Within r2SCAN meta-GGA, MgHg12 in Im-3 is found to have a unit cell volume of 648.7 Å³ and a number of atoms in the cell of 26.
Zn3BeS2Te2 in Pm, no. 6 was studied in DFT (PBEsol), where its volume of the unit cell (Z = 1) equals 176.1 Å³.
Within r2SCAN meta-GGA, ScZr4Se8 (scandium zirconium selenide) in R-3m, no. 166 is found to have a unit cell volume (hexagonal axes) of 942.6 Å³ and a number of atoms in the cell of 39.
LiFeSi (lithium iron silicide) in P21/m, no. 11 was studied in r²SCAN+rVV10, where its unit cell volume (Z = 2) equals 80.34 Å³ and its volume per atom equals 13.39 Å³.
the Mg-Au-Zn compound MgAu5Zn6 in Immm, no. 71 was studied in r2SCAN meta-GGA, where its volume of the conventional unit cell (Z = 2) equals 379.0 Å³.
BaCdAs (barium cadmium arsenide) in C2/m, no. 12 was studied in r2SCAN meta-GGA, where its unit-cell volume (Z = 4) equals 377.4 Å³.
Within PET-OMat-S (machine-learned potential), the W-Mn compound W3Mn in R-3m, no. 166 is found to have a unit cell volume (hexagonal axes, Z = 3) of 181.9 Å³ and a volume per atom of 15.16 Å³.
SiSO in I212121 was studied in r2SCAN meta-GGA, where its conventional cell volume (Z = 4) equals 221.6 Å³.
Within r²SCAN+rVV10, SrIr2As2 (strontium iridium arsenide) in P3221, no. 154 is found to have a unit-cell volume (Z = 3) of 306.9 Å³.
MgLaNi2As2 (magnesium lanthanum nickel arsenide) in P-3m1, no. 164 was studied in SevenNet-l3i5 (machine-learned potential), where its unit cell volume (Z = 1) equals 105.3 Å³ and its volume per atom equals 17.55 Å³.
Within HSE06 hybrid DFT, the Fe-Ru-Cu-Al compound FeRuCuAl3 in I4/mmm, no. 139 is found to have a unit cell volume (24 atoms) of 303.6 Å³ and a volume per atom of 12.65 Å³.
AuCuGa2Te4 (gold copper gallium telluride) in I-42m, no. 121 was studied in r2SCAN meta-GGA, where its volume of the conventional unit cell equals 459.1 Å³ and its number of formula units Z equals 2.
In5P2Sb3 in R3m, no. 160 was studied in GAM, where its unit cell volume (hexagonal axes) equals 1004 Å³, its number of atoms in the cell equals 30 and its volume per atom equals 33.45 Å³.
cubic HfO2 was studied in DFT (PBEsol), where its unit cell volume equals 126.6 Å³ and its number of atoms in the cell equals 12.
Within PET-OMAD-S+D3(BJ) (machine-learned potential), Sn3SiS4Se4 in P-3m1, no. 164 is found to have a conventional cell volume (12 atoms) of 253.7 Å³.
Ga4N3Sb in Pm, no. 6 was studied in GAM, where its unit cell volume equals 140.0 Å³, its number of formula units Z equals 1 and its volume per atom equals 17.49 Å³.
NaAsTe2 in P4/mbm was studied in PET-MAD-S 1.6 (machine-learned potential), where its conventional cell volume equals 235.3 Å³, its number of atoms in the cell equals 8 and its volume per atom equals 29.42 Å³.
K2TcBr6 (potassium technetium bromide) in Fm-3m, no. 225 was studied in r²SCAN+rVV10, where its cell volume V (36 atoms) equals 1087 Å³ and its volume per atom equals 30.19 Å³.
GeV2Se5 in Pm, no. 6 was studied in r²SCAN+rVV10, where its cell volume V (Z = 2) equals 359.0 Å³.
Within HSE06 hybrid DFT, Mg2CdO3 in P-3m1 is found to have a volume of the unit cell of 63.18 Å³, a number of formula units Z of 1 and a volume per atom of 10.53 Å³.
Ba4B2ON4 in C2/m was studied in r2SCAN meta-GGA, where its unit-cell volume (22 atoms) equals 445.7 Å³.
VCoSi (vanadium cobalt silicide) in F-43m, no. 216 was studied in rSCAN, where its unit cell volume equals 155.4 Å³ and its number of atoms in the cell equals 12.
In4NP2Bi in Pmm2 was studied in DFT (PBEsol), where its volume of the conventional unit cell (Z = 1) equals 200.9 Å³.
Within r²SCAN+rVV10, LaPdSb in P63/mmc is found to have a volume of the conventional unit cell of 151.1 Å³ and a number of formula units Z of 2.
TlZrF7 (thallium zirconium fluoride) in P21/c, no. 14 was studied in DFT (PBEsol), where its cell volume equals 532.1 Å³ and its number of atoms in the cell equals 36.
Within MS1, InGa2BN4 in P-4m2, no. 115 is found to have a conventional cell volume (Z = 1) of 86.17 Å³.
La3TiO6 (lanthanum titanium oxide) in P-62m, no. 189 was studied in r2SCAN meta-GGA, where its volume of the unit cell equals 202.3 Å³ and its number of atoms in the cell equals 10.
CuAlSSe in Cc, no. 9 was studied in DFT (PBE), where its unit cell volume (16 atoms) equals 327.9 Å³.
Within r²SCAN+rVV10, CsPaTe2Cl in P21/m, no. 11 is found to have a conventional cell volume (10 atoms) of 397.6 Å³.
Within PET-OMAD-S+D3(BJ) (machine-learned potential), ZnIn2Se4 in C2 is found to have a unit cell volume (Z = 2) of 351.8 Å³ and a volume per atom of 25.13 Å³.
Sc3Cu4Au in P4/mmm was studied in r2SCAN meta-GGA, where its unit cell volume equals 128.0 Å³ and its number of formula units Z equals 1.
Within PET-OMAD-S (machine-learned potential), rock-salt GaN is found to have a unit cell volume (8 atoms) of 75.28 Å³.